At the r2SCAN+rVV10 level, MnNi3Se8 in R-3m, No. 166 shows a magnetic moment of 0.00 μB per atom.
According to r2SCAN+rVV10, AgCs2Cl5 in I4mm, No. 107 has a conduction-band effective mass parallel to the ab plane of 4.5 m0.
At the r2SCAN + spin-orbit coupling level, holes in SnHgAg2Te2S2 in C2, No. 5 (remark: The undoped crystal's own electrons and holes change the coefficient by 10 μV/K or more up to 10¹⁸ per cm³ at 300 K, up to 10¹⁹ at 600 K and up to 10²⁰ at 900 K, and the second set's often at heavier doping and lower temperature too. Those values, of which some even have their sign reversed, hang on the gap, and on giving electrons and holes the same relaxation time. r2SCAN usually makes a gap too narrow. HSE06 gives these bands a gap of 0.58 eV) shows a maximum power factor per unit relaxation time (PF/τ) for Seebeck magnitudes ≥ 100 μV/K at 300 K of 12 ×10¹⁰ W/(m K² s).
According to r2SCAN, Rh3MnSr2Sb4 in P-4m2, No. 115 has a DOS(E_F) of 0.52 per eV per atom.